{"formula": "La2Ru2Zn3", "sg": "C2/m, #12", "xc": "DFT (r2SCAN)", "absolute value of the nuclear quadrupole coupling constant of ruthenium [MHz]": 163, "highest pure quadrupole resonance frequency of ruthenium [MHz]": 43.9}
{"formula": "AlBi2Ti8", "sg": "C2/m, #12", "xc": "DFT (r2SCAN)", "absolute value of the nuclear quadrupole coupling constant of bismuth [MHz]": 169, "highest pure quadrupole resonance frequency of bismuth [MHz]": 28.1}
{"formula": "GeLaPt3", "sg": "I4mm, #107", "xc": "DFT (r2SCAN)", "absolute value of the nuclear quadrupole coupling constant of germanium [MHz]": 30.4, "highest pure quadrupole resonance frequency of germanium [MHz]": 5.07}
{"formula": "BaCoRuGe2", "sg": "I-4m2", "xc": "DFT (r2SCAN)", "absolute value of the nuclear quadrupole coupling constant of cobalt [MHz]": 8.47, "highest pure quadrupole resonance frequency of cobalt [MHz]": 1.80, "V_zz at the Ru nucleus [×10²¹ V/m²]": 3.07, "Ru quadrupolar asymmetry parameter η_Q": 0.09, "absolute value of the nuclear quadrupole coupling constant of ruthenium [MHz]": 34.2, "highest pure quadrupole resonance frequency of ruthenium [MHz]": 10.2}
{"formula": "CoIr2Ta", "sg": "P4/mmm, #123", "xc": "DFT (r2SCAN)", "absolute value of the nuclear quadrupole coupling constant of cobalt [MHz]": 32.6, "highest pure quadrupole resonance frequency of cobalt [MHz]": 6.98}
{"formula": "C14H10Cl2Fe2O4Si", "sg": "C2/c, #15", "xc": "r²SCAN+rVV10", "absolute value of the nuclear quadrupole coupling constant of chlorine [MHz]": 34.7, "highest pure quadrupole resonance frequency of chlorine [MHz]": 17.4}
{"formula": "CrO6TiV", "sg": "P42nm, #102", "xc": "r²SCAN+U", "absolute value of the nuclear quadrupole coupling constant of titanium [MHz]": 3.44, "highest pure quadrupole resonance frequency of titanium [MHz]": 0.694, "V_zz at the V nucleus [×10²¹ V/m²]": 2.19, "V quadrupolar asymmetry parameter η_Q": 0.60, "absolute value of the nuclear quadrupole coupling constant of vanadium [MHz]": 2.76, "highest pure quadrupole resonance frequency of vanadium [MHz]": 0.568}
{"formula": "Al5Cu2Mg", "sg": "Immm, #71", "xc": "DFT (r2SCAN)", "absolute value of the nuclear quadrupole coupling constant of copper [MHz]": 9.81, "highest pure quadrupole resonance frequency of copper [MHz]": 5.58}